hexagonal intermetallic Ti4In3 (space group P6/mmm) by rMS-RPBEl => volume of the unit cell 134.7 Å³, number of formula units Z 1
orthorhombic Cu1 H4 O4 P2 (space group Pbca) by r2SCAN+rVV10 => unit cell volume (44 atoms) 451.9 Å³, volume per atom 10.27 Å³
cubic strontium tin sulfide Sr3SnS (space group Pm-3m) by PBEsol => cell volume (Z = 1) 173.5 Å³, volume per atom 34.70 Å³
orthorhombic indium bismuth oxide InBiO4 (space group Cmmm) by LDA => unit-cell volume (Z = 2) 156.8 Å³
cubic niobium nickel silicide NbNiSi (space group F-43m) by PBEsol => unit cell volume 177.0 Å³, number of atoms in the cell 12
Mo3SeS5 (space group Cm) by PBE+D3(BJ) => volume of the unit cell 316.7 Å³, number of atoms in the cell 18
trigonal radium yttrium molybdenum oxide Ra3Y2MoO9 (space group P-3m1) by r2SCAN => unit cell volume (15 atoms) 239.2 Å³, volume per atom 15.95 Å³
B3 AlP by PBE => cell volume V 166.9 Å³, number of formula units Z 4
CoSnCl5F (space group P1) by PBEsol => volume of the unit cell (Z = 1) 166.8 Å³
tetragonal As4 In5 N1 (space group I4/mmm) by r2SCAN => cell volume 425.2 Å³, number of formula units Z 2
Na2Mg2CTe (space group Pmm2) by PET-OMAD-S (machine-learned potential) => unit cell volume 143.5 Å³, number of atoms in the cell 6
orthorhombic rubidium thallium bromide RbTl2Br3 (space group Immm) by r2SCAN+rVV10 => volume of the unit cell (12 atoms) 447.0 Å³